DFT results

| Crystal | Space group | Case | measured | Method | Remark | Result |
|---|---|---|---|---|---|---|
| (110) AlTiZr2 surface | Fm-3m | 9.5 Å thick film | - | PBEsol+DMFT | - | Sommerfeld constant 32.864 mJ/(mol K²) |
| stishovite (silicon dioxide) (SiO2) | P42/mnm | - | standard entropy 6.13 cal/(mol K) (stishovite, 298 K) | PET-OMAD-S (machine-learned potential) | - | S_298.15 25.818 J/(mol K) |
| yttrium monochloride (YCl) | R-3m | - | - | r2SCAN+rVV10, harmonic | - | r2SCAN ratio of the top to the bottom of the first phonon gap (1 if gapless) 1.07; ZPVE (r²SCAN) 28.3 meV/atom; r2SCAN vibrational entropy at 298 K 70.6 J/(mol K) |
| TiRh2MgO6 | R3 | - | - | r2SCAN+U, quasi-harmonic to first order, at constant pressure, with the electrons' part, if any | - | heat capacity at constant pressure at 300 K (r2SCAN+U) 184 J/(mol K) |
| amorphous Si50Al37Mg13 oxide | - | - | - | r2SCAN+rVV10 | a learned potential made the glass | S_vib at T = 300 K 1.72 k_B per atom; zero-point energy (ZPE) 96.6 meV/atom |
| Pt2RuSc3Ge3 | Amm2 | - | - | r²SCAN | - | formation energy relative to the convex hull 23 meV/atom; cohesive energy of the solid 5.62 eV per atom; DOS at EF 0.49 per eV per atom; band-structure Sommerfeld coefficient γ_band 10.44 mJ/(mol K²); density 9.30 g/cm³; formation energy with SOC -1.018 eV per atom |
| MnYSb3 | Pbcm | - | - | r²SCAN | - | formation energy relative to the convex hull 66 meV/atom; cohesive energy of the solid 3.58 eV per atom; DOS at EF 0.36 per eV per atom; band-structure Sommerfeld coefficient γ_band 4.30 mJ/(mol K²); density 6.91 g/cm³; formation energy with SOC -0.588 eV per atom |
| Cu3RbF6 | C2 | - | - | r²SCAN | - | formation energy relative to the convex hull 87 meV/atom; cohesive energy of the solid 3.70 eV per atom; DOS at EF 0.26 per eV per atom; band-structure Sommerfeld coefficient γ_band 6.1 mJ/(mol K²); density 4.54 g/cm³ |
| NbS | P-6m2 | - | - | PBEsol+DMFT | - | Sommerfeld constant 3.682 mJ/(mol K²) |
| Sr2Pd3ZnSb4 | P-4m2 | - | - | r²SCAN | - | formation energy relative to the convex hull 22 meV/atom; cohesive energy of the solid 3.51 eV per atom; DOS at EF 0.32 per eV per atom; band-structure Sommerfeld coefficient γ_band 7.6 mJ/(mol K²); density 7.34 g/cm³; formation energy with SOC -0.755 eV per atom |
| Zn3RhLa2 | Pmm2 | - | - | r²SCAN | - | formation energy relative to the convex hull 40 meV/atom; cohesive energy of the solid 3.46 eV per atom; DOS at EF 0.73 per eV per atom; band-structure Sommerfeld coefficient γ_band 10.26 mJ/(mol K²); density 7.09 g/cm³ |
| Ti3Zr3N | Fd-3m | - | - | r²SCAN | - | formation energy relative to the convex hull 106 meV/atom; cohesive energy of the solid 5.66 eV per atom; DOS at EF 0.77 per eV per atom; band-structure Sommerfeld coefficient γ_band 12.67 mJ/(mol K²); density 5.83 g/cm³ |
| antiperovskite Co3MgC | Pm-3m | - | - | r²SCAN | - | formation energy relative to the convex hull 53 meV/atom; cohesive energy of the solid 4.65 eV per atom; DOS at EF 0.38 per eV per atom; band-structure Sommerfeld coefficient γ_band 4.50 mJ/(mol K²); density 6.62 g/cm³ |
| Y2AgBi4 | P-4m2 | - | - | r2SCAN+rVV10 | - | formation energy relative to the convex hull 95 meV/atom; cohesive energy of the solid 3.71 eV per atom; DOS at EF 0.44 per eV per atom; band-structure Sommerfeld coefficient γ_band 7.35 mJ/(mol K²); density 9.37 g/cm³; formation energy with SOC -0.551 eV per atom |
| CoSnGe | F-43m | - | - | GGA-PBEsol | - | softest optical mode frequency at q = 0 (negative if unstable) 154.8 cm^-1; directionally averaged linear coefficient of thermal expansion (CTE) at 300 K 13.53 ×10⁻⁶ K⁻¹; Grüneisen parameter at 300 K 2.067; isobaric heat capacity at 300 K 74.16 J/(mol K); S_298.15 107.34 J/(mol K) |
| B2AsSb | R3m | - | - | r²SCAN | - | S_298.15 71.80 J/(mol K) |